According to r²SCAN, the Rb-Ga compound RbGa3 (I-4m2) has a volume of the unit cell of 592.6 Å³ and a number of formula units Z of 6.
At the rigid-ion Morse (force field) level, BaCaZr2O6 (I-42m) shows a unit cell volume of 280.5 Å³ and a number of formula units Z of 2.
At the r2SCAN+U level, the calcium magnesium manganese oxide CaMg14MnO16 (P4/mmm) shows a cell volume (Z = 1) of 311.7 Å³.
According to r²SCAN, the bismuth zirconium tantalum oxide BiZrTaO6 (P-31c) has a volume of the conventional unit cell (18 atoms) of 248.6 Å³.
At the HSEsol level, Mn6Si (R-3m) (remark: doubtful: the run may have ended in a false, metastable or unconverged electronic or spin state) shows a volume of the unit cell (hexagonal axes) of 323.8 Å³ and a number of atoms in the cell of 21.
At the PBEsol level, TaVPt2 (P4/mmm) shows a conventional cell volume of 59.33 Å³, a number of atoms in the cell of 4 and a volume per atom of 14.83 Å³.
According to HSE06+D3, TaS2Br2 (P-1) has a volume of the unit cell (10 atoms) of 230.9 Å³ and a volume per atom of 23.09 Å³.
According to PBEsol, the zinc nitride Zn3N2 (R-3c) has a volume of the unit cell (hexagonal axes) of 334.0 Å³, a number of atoms in the cell of 30 and a volume per atom of 11.13 Å³.
According to r2SCAN+rVV10, the yttrium tin germanide YSnGe (Cmcm) has a conventional cell volume (Z = 4) of 282.5 Å³ and a volume per atom of 23.54 Å³.
At the PBE level, Pb2MgF6 (I4/mmm) shows a volume of the conventional unit cell of 255.4 Å³ and a number of atoms in the cell of 18.
At the MACE-MPA-0+D3(BJ) (machine-learned potential) level, ZrGeSi2O8 (P1) shows a unit cell volume (Z = 2) of 368.8 Å³.
According to r²SCAN, RuRh2Zn (Cmmm) has a cell volume (Z = 2) of 108.8 Å³.
According to r2SCAN+D4, LiZn2GaS4 (I-42m) has a unit cell volume of 310.8 Å³, a number of atoms in the cell of 16 and a volume per atom of 19.43 Å³.
At the vdW-DF3-opt2 level, RbTaSI4 (C2) shows a cell volume of 511.2 Å³ and a number of formula units Z of 2.
At the MACE-MPA-0 (machine-learned potential) level, the lutetium iron aluminum oxide LuFeAlO4 (Cm) shows a unit cell volume of 171.0 Å³ and a number of formula units Z of 2.
At the r2SCAN+U level, the iron titanium oxide Fe13Ti7O30 (P1) shows a unit-cell volume (50 atoms) of 522.5 Å³.